Computed values

PBEsol gives Ba2 Mo1 O6 Zn1 (space group Fm-3m, #225) a lowest optical phonon frequency at Γ (imaginary shown as negative) of 105.5 cm⁻¹, an orientation-averaged linear thermal expansion coefficient α<sub>L</sub>(300 K) of 11.26 10⁻⁶/K, a Grüneisen constant γ at 300 K of 1.845, an isobaric heat capacity C<sub>p</sub> at T = 300 K of 209.3 J/(mol K) and a S(298.15 K) of 243.9 J/(mol K). PBEsol+DMFT gives Cu2 Hf2 Pd1 (space group I4/mmm, #139) an electronic specific-heat coefficient γ of 11.475 mJ/(mol K²). r2SCAN predicts that AgIn2 with Pb on 8 of 16 In sites has a volume change on formation from the elements of -2.28 %, a formation enthalpy of -0.001028 eV/atom and an energy above competing phases of 0.032 eV/atom. r2SCAN+rVV10 predicts that Ge2 Se1 Te1 (space group R3m, #160) has a C<sub>v</sub>(50 K) of 45.6 J/(mol K), a C<sub>v</sub>(100 K) of 76.8 J/(mol K), a C<sub>v</sub>(200 K) of 92.8 J/(mol K), a C<sub>v</sub>(298 K) of 96.4 J/(mol K), a C<sub>v</sub>(600 K) of 98.8 J/(mol K) and a C<sub>v</sub>(1000 K) of 99.6 J/(mol K). r2SCAN predicts that Mo14 W1 Zr1 (space group Cmmm, #65) has a hull distance of 19 meV atom⁻¹, a cohesive energy per atom of 5.79 eV per atom, a Fermi-level density of states of 0.49 per eV per atom, a bare electronic specific heat coefficient γ of 18.4 mJ/(mol K²), a ρ<sub>calc</sub> of 10.53 g cm⁻³ and a ΔE<sub>f</sub> with SOC of -0.005 eV per atom. PBEsol+DMFT gives Ni1 Pd2 Sn1 (space group P4/mmm, #123) an electronic specific-heat coefficient γ of 6.196 mJ/(mol K²). PBEsol+DMFT gives Co1 Ga1 Ir1 Zn1 (space group F-43m, #216) an electronic specific-heat coefficient γ of 4.480 mJ/(mol K²). r2SCAN+rVV10 predicts that Cd2 Hg1 Mg1 S4 (space group I-42m, #121) has a vibrational entropy S<sub>vib</sub> at T = 50 K of 54.4 J/(mol K), a vibrational entropy S<sub>vib</sub> at T = 100 K of 115.2 J/(mol K), a vibrational entropy S<sub>vib</sub> at T = 200 K of 213.6 J/(mol K), a vibrational entropy S<sub>vib</sub> at T = 298 K of 283.2 J/(mol K), a vibrational entropy S<sub>vib</sub> at T = 600 K of 416.0 J/(mol K) and a vibrational entropy S<sub>vib</sub> at T = 1000 K of 516.8 J/(mol K).